Computed values

According to DFT-r2SCAN, CuNi4P3Y2 (P-4m2) has a lightness in the CIE L*a*b* color space of 72, a colour parameter a* of 4, a CIE b* of 4 and a C*ab of 6.
According to r2SCAN with HSE06 band edges, antisite titanium on the germanium sublattice (Ti_Ge) in Ge2O6Ti (C2/c) (in the growth regime where the defect forms most readily) has a formation energy with the Fermi level at midgap of 0.17 eV.
According to MS1, Pd3PtNi6 (Pm) has a magnetization M of 0.69 μ_B/atom.
At the r2SCAN + SOC level, Ag2FeY5 (Pbam) shows a magnetic anisotropy constant K of 0.053 MJ/m³ and a magnetic anisotropy energy (MAE) of 0.068 meV per magnetic atom.
At the PBEsol+U level, La2O6VZn (R-3) shows a maximum local spin moment of 0.953 μ_B.
At the DFT-PBEsol level, GeTaV(100) (P4/nmm) (5.4 Å thick film) shows a surface energy of 2.70 J/m^2.
According to DFT-HSE06, phosphorus incorporated on the silicon sublattice (P_Si) in beta-N4Si3 (P63/m) has a μ_spin(q = +1) of 0 μ_B and a μ_spin(q = -1) of 0 μ_B.
According to DFT-r2SCAN, IrSc4Zn3 (P4/mmm) has an interband imaginary permittivity ε″ at 0.5 eV of 74, an interband imaginary permittivity ε″ at 0.75 eV of 28, an interband imaginary permittivity ε″ at 1 eV of 14, an interband imaginary permittivity ε″ at 1.25 eV of 14, an interband imaginary permittivity ε″ at 1.5 eV of 17 and an interband imaginary permittivity ε″ at 2 eV of 15.
At the DFT-r2SCAN level, Na2MgNpSe4 (P2/m) shows a Vzz(Mg) of -0.22 ×10²¹ V/m², a Mg-site field-gradient asymmetry parameter of 0.86, a size of the Mg NMR quadrupolar coupling CQ of 1.07 MHz and a Mg NQR frequency ν_NQR (highest line) of 0.289 MHz.
At the r2SCAN+U level, Gd2O15W4 (P21/c) shows a ρ of 6.24 g cm⁻³ and an E_compound − E_competing phases of 28 meV/atom.
At the DFT-PBEsol level, Ag2TeI4 (I4/m) shows a static dielectric constant κ of 11.5.
At the DFT-r2SCAN level, Ca3CuZn8 (R3m) shows a Cu 3d electron count per atom (filled states) of 9.8, an occupied Cu 3d band center relative to the Fermi level of -2.71 eV, a Zn 3d electron count per atom (filled states) of 10 and an occupied Zn 3d band center relative to the Fermi level of -7.51 eV.
According to r2SCAN+U, SrFe2F6 (C2/m) has a magnetic polarization J of 0.70 T.
According to DFT-r2SCAN, RbClO3 (R3m) has a Vzz(Rb) of 2.15 ×10²¹ V/m², a Rb-site field-gradient asymmetry parameter of 0.00, a size of the Rb NMR quadrupolar coupling CQ of 6.93 MHz, a Rb NQR frequency ν_NQR (highest line) of 3.47 MHz, a Vzz(Cl) of -28.9 ×10²¹ V/m² and a Cl-site field-gradient asymmetry parameter of 0.00.
According to r2SCAN+U, Ca3Fe2(SeO3)6 (R-3c) has a Vzz(Ca) of 1.77 ×10²¹ V/m², a Ca-site field-gradient asymmetry parameter of 0.43, a size of the Ca NMR quadrupolar coupling CQ of 1.75 MHz, a Ca NQR frequency ν_NQR (highest line) of 0.368 MHz, a Vzz(Se) of -36.3 ×10²¹ V/m² and a Se-site field-gradient asymmetry parameter of 0.15.
At the r2SCAN shifted to the HSE06 gap level, O6ReSb (P21/m) shows a refractive index at 589 nm in a direction 11° from the a axis of 2.65, a refractive index n along [010] at λ = 589 nm of 2.71 and an index of refraction at 589 nm for light polarized 11° from the c-axis of 2.73.
At the r2SCAN+U shifted to the HSE06 gap level, Ca2LuWO6 (C2/m) shows a computed E_onset − Eg of 1.42 eV, a photon energy hν at the 10 per micron onset of direct absorption of 2.97 eV, a direct absorption coefficient at 589 nm of 0.55 per μm and a maximum theoretical PV efficiency for a 0.5-micrometer-thick absorber (direct absorption only) of 8.0 %.
According to DFT-r2SCAN, LiAlSiO4·H2O (Pna21) has a Li a-axis RMS displacement at 298 K of 0.130 Å, an rms vibrational amplitude of Li in the b direction at 298 K of 0.113 Å, an rms thermal displacement of Li atoms parallel to c at 298 K of 0.102 Å, an Al a-axis RMS displacement at 298 K of 0.074 Å, an rms vibrational amplitude of Al in the b direction at 298 K of 0.076 Å and an rms thermal displacement of Al atoms parallel to c at 298 K of 0.073 Å.
At the DFT-r2SCAN level, Ba3Nb2O9Sn (P-3m1) shows a stiffness matrix element C11 of 192 GPa, a stiffness matrix element C12 of 73.5 GPa, a stiffness matrix element C13 of 70.7 GPa, a stiffness matrix element C33 of 136 GPa, a stiffness matrix element C44 of 36.0 GPa and a stiffness matrix element C14 of -0.8 GPa.
According to r2SCAN+rVV10, Mn2SbSe6Tl2 (C2/m) has a ⟨V_Bader⟩(Tl) of 29.2 Å³, a ⟨V_Bader⟩(Mn) of 11.2 Å³, a ⟨V_Bader⟩(Sb) of 20.2 Å³ and a ⟨V_Bader⟩(Se) of 29.7 Å³.
According to r2SCAN+rVV10 with HSE06 band edges, the wolframite-type InNbO4(110)/SiC(110) [F-43m] heterointerface has a ΔEv (InNbO4 relative to SiC) of -2.28 eV and a ΔEc (InNbO4 relative to SiC) of 0.36 eV.
At the r2SCAN+U level, a neutral V vacancy in V2O3 (C2/c) shows a vacancy-induced Δμ_tot of 1 μ_B.
According to DFT-r2SCAN, WCoRu3 (Cm) has a ρ of 13.52 g cm⁻³, a mean nearest-neighbor separation of 2.598 Å, a lattice constant a of 8.418 Å, a unit-cell edge length b of 3.764 Å, a lattice parameter c of 5.960 Å and a conventional unit-cell parameter β of 134.7 °.
According to DFT-r2SCAN, Fe9Nb2Sc (R-3m) has a bulk modulus of 159 GPa.
According to DFT-r2SCAN, Ag3Mg2Zn2 (C2/m) has a stiffness matrix element C44 of 59.1 GPa, a stiffness matrix element C55 of 38.6 GPa, a stiffness matrix element C66 of 50.3 GPa, a stiffness matrix element C15 of 25.0 GPa, a stiffness matrix element C25 of 1.6 GPa and a stiffness matrix element C35 of -21.9 GPa.
According to DFT-HSE06, cryolite-type F6GaNa3(010) (F-terminated, with F beneath, from the bulk band edges) has a surface ionization energy of 10.57 eV.
At the SevenNet-l3i5 (machine-learned potential) level, Fe6Ge6Mn (P6/mmm) (-2% [11-20] uniaxial strain) shows an energy relative to the unstrained structure of 2.772 meV/atom and a uniaxial stress σ (positive in tension) of -3.343 GPa.
At the DFT-r2SCAN level, V6Mo13N20 (P-31m) shows a shear modulus G of 249.7 GPa and an elastic modulus (E) of 606 GPa.
At the DFT-HSE06 level, AgPtSb2Yb2 (P-4m2) shows an average volume per atom of 25.3 Å³ per atom.
At the r2SCAN+rVV10 shifted to the HSE06 gap level, C15H13ClN4O (P-1) shows a refractive index at 589 nm in a direction 44° from the a axis of 1.52, a refractive index at 589 nm in a direction 34° from the b axis of 1.90 and an index of refraction at 589 nm for light polarized 33° from the c-axis of 2.05.
According to r2SCAN+rVV10 with HSE06 band edges, the tetragonal InGaAs2(100) [zincblende (110)]/polar orthorhombic ZrO2(110) heterointerface has a ΔEv (InGaAs2 relative to ZrO2) of 2.91 eV and a ΔEc (InGaAs2 relative to ZrO2) of -2.03 eV.
According to DFT-PBEsol, AuF6K (R-3) (in the unit cell of RbAuF6) has a softest optical mode frequency at q = 0 (negative if unstable) of 36.14 cm⁻¹, an average ε∞ of 2.367, a directionally averaged long-wavelength refractive index of 1.538 and a ne − no of 0.039.